Simulation summary

formula, space group, theory, result
Hf3Rh5, Pbam, r²SCAN, "fraction of incident solar radiation absorbed by a flat surface 44 %; −ε_1/ε_2 at 633 nm 0.00; optical reflectivity at a wavelength of 633 nm 56 %; visible light transmittance of a film 10 nm thick 21 %; reflectance difference between polarizations at 633 nm 5 points; ω_p,mid/ω_p,max (principal values) 0.99"
SrMgSbAs, P4/nmm, r²SCAN, "fraction of incident solar radiation absorbed by a flat surface 53 %; −ε_1/ε_2 at 555 nm 0.00; optical reflectivity at a wavelength of 555 nm 18 %; visible light transmittance of a film 10 nm thick 74 %; reflectance difference between polarizations at 555 nm 18 points; ω_p,mid/ω_p,max (principal values) 1"
SrNi2Si2, I4/mmm, r²SCAN, fraction of incident solar radiation absorbed by a flat surface 42 %; −ε_1/ε_2 at 800 nm 1.01; optical reflectivity at a wavelength of 800 nm 69 %; visible light transmittance of a film 10 nm thick 44 %; reflectance difference between polarizations at 800 nm 1 points
MgPtSn, P6_3mc, r²SCAN, fraction of incident solar radiation absorbed by a flat surface 33 %; −ε_1/ε_2 at 633 nm 0.76; optical reflectivity at a wavelength of 633 nm 56 %; visible light transmittance of a film 10 nm thick 38 %; reflectance difference between polarizations at 633 nm 24 points
Ta2Si3Te, Cmcm, r2SCAN+rVV10, "fraction of incident solar radiation absorbed by a flat surface 52 %; −ε_1/ε_2 at 633 nm 0.00; optical reflectivity at a wavelength of 633 nm 46 %; visible light transmittance of a film 10 nm thick 33 %; reflectance difference between polarizations at 633 nm 6 points; ω_p,mid/ω_p,max (principal values) 1"
MgHgCd, I4mm, r²SCAN, "fraction of incident solar radiation absorbed by a flat surface 19 %; −ε_1/ε_2 at 800 nm 0.36; optical reflectivity at a wavelength of 800 nm 75 %; visible light transmittance of a film 10 nm thick 13 %; reflectance difference between polarizations at 800 nm 4 points; ω_p,mid/ω_p,max (principal values) 1"
Ta2SiTe2, R3m, r2SCAN+rVV10, "fraction of incident solar radiation absorbed by a flat surface 57 %; −ε_1/ε_2 at 633 nm 0.00; optical reflectivity at a wavelength of 633 nm 43 %; visible light transmittance of a film 10 nm thick 43 %; reflectance difference between polarizations at 633 nm 15 points; ω_p,mid/ω_p,max (principal values) 1"
ScIr3C, Pm-3m, r²SCAN, fraction of incident solar radiation absorbed by a flat surface 49 %; −ε_1/ε_2 at 450 nm 0.00; optical reflectivity at a wavelength of 450 nm 54 %; reflectance difference between polarizations at 450 nm 0 points
MoSi, P4/nmm, r²SCAN, "fraction of incident solar radiation absorbed by a flat surface 46 %; −ε_1/ε_2 at 633 nm 0.00; optical reflectivity at a wavelength of 633 nm 55 %; reflectance difference between polarizations at 633 nm 15 points; ω_p,mid/ω_p,max (principal values) 1"
MgPtGa2, Fm-3m, r²SCAN, fraction of incident solar radiation absorbed by a flat surface 37 %; −ε_1/ε_2 at 633 nm 0.14; optical reflectivity at a wavelength of 633 nm 61 %; visible light transmittance of a film 10 nm thick 19 %; reflectance difference between polarizations at 633 nm 0 points; imaginary part of the interband dielectric function averaged over 800–2500 nm 32.5
BaBeSn3, Pm-3m, r²SCAN, fraction of incident solar radiation absorbed by a flat surface 24 %; −ε_1/ε_2 at 532 nm 1.23; optical reflectivity at a wavelength of 532 nm 73 %; visible light transmittance of a film 10 nm thick 25 %; reflectance difference between polarizations at 532 nm 0 points
KTh2Sb4Te2, I4/mmm, r2SCAN+rVV10, fraction of incident solar radiation absorbed by a flat surface 51 %; −ε_1/ε_2 at 633 nm 0.00; optical reflectivity at a wavelength of 633 nm 45 %
Li2CaHg, Fm-3m, r2SCAN+rVV10, "fraction of incident solar radiation absorbed by a flat surface 40 %; −ε_1/ε_2 at 555 nm 0.69; optical reflectivity at a wavelength of 555 nm 55 %; visible light transmittance of a film 10 nm thick 47 %; reflectance difference between polarizations at 555 nm 0 points; ω_p,mid/ω_p,max (principal values) 1"
Li2AgSn2, I4_1/amd, r²SCAN, fraction of incident solar radiation absorbed by a flat surface 47 %; −ε_1/ε_2 at 300 nm 0.51; optical reflectivity at a wavelength of 300 nm 60 %; visible light transmittance of a film 10 nm thick 44 %
Pd4InPbBi2, Cm, r²SCAN, fraction of incident solar radiation absorbed by a flat surface 32 %; −ε_1/ε_2 at 800 nm 0.42; optical reflectivity at a wavelength of 800 nm 69 %; visible light transmittance of a film 10 nm thick 20 %
zirconium monochloride, P-3m1, r²SCAN, fraction of incident solar radiation absorbed by a flat surface 58 %; −ε_1/ε_2 at 633 nm 0.00; optical reflectivity at a wavelength of 633 nm 42 %; visible light transmittance of a film 10 nm thick 34 %
MgPdZn, Pnma, r²SCAN, fraction of incident solar radiation absorbed by a flat surface 25 %; −ε_1/ε_2 at 633 nm 1.23; optical reflectivity at a wavelength of 633 nm 71 %; visible light transmittance of a film 10 nm thick 35 %
CaGeAs, Cmcm, r²SCAN, fraction of incident solar radiation absorbed by a flat surface 55 %; −ε_1/ε_2 at 555 nm 0.00; optical reflectivity at a wavelength of 555 nm 28 %; visible light transmittance of a film 10 nm thick 50 %; reflectance difference between polarizations at 555 nm 31 points
LiTiPd2, P4/mmm, r²SCAN, "fraction of incident solar radiation absorbed by a flat surface 44 %; −ε_1/ε_2 at 350 nm 0.00; optical reflectivity at a wavelength of 350 nm 46 %; visible light transmittance of a film 10 nm thick 29 %; reflectance difference between polarizations at 350 nm 7 points; ω_p,mid/ω_p,max (principal values) 1"
Mg3Cu2Sn3, Imm2, r²SCAN, fraction of incident solar radiation absorbed by a flat surface 31 %; −ε_1/ε_2 at 633 nm 1.24; optical reflectivity at a wavelength of 633 nm 65 %; visible light transmittance of a film 10 nm thick 55 %; reflectance difference between polarizations at 633 nm 8 points; a* minus b* in the CIE L*a*b* colour space 42
PtGe2, Pnnm, r²SCAN, "fraction of incident solar radiation absorbed by a flat surface 50 %; −ε_1/ε_2 at 300 nm 0.32; optical reflectivity at a wavelength of 300 nm 60 %; visible light transmittance of a film 10 nm thick 28 %; reflectance difference between polarizations at 300 nm 14 points; ω_p,mid/ω_p,max (principal values) 0.75"
ordered Mg0.8Zn0.2PtGe, Pnma, r²SCAN, "fraction of incident solar radiation absorbed by a flat surface 37 %; −ε_1/ε_2 at 633 nm 0.44; optical reflectivity at a wavelength of 633 nm 58 %; visible light transmittance of a film 10 nm thick 32 %; reflectance difference between polarizations at 633 nm 1 points; ω_p,mid/ω_p,max (principal values) 0.85"
Pd2IrTe4, P2/m, r2SCAN+rVV10, "fraction of incident solar radiation absorbed by a flat surface 41 %; ω_p,mid/ω_p,max (principal values) 0.86; average 400–700 nm optical absorption per particle volume for a small spherical nanoparticle in water 20.2 μm² per μm³"
CaCu3Zn2, P6/mmm, r²SCAN, "fraction of incident solar radiation absorbed by a flat surface 22 %; −ε_1/ε_2 at 555 nm 2.01; optical reflectivity at a wavelength of 555 nm 74 %; visible light transmittance of a film 10 nm thick 49 %; reflectance difference between polarizations at 555 nm 27 points; ω_p,mid/ω_p,max (principal values) 0.68"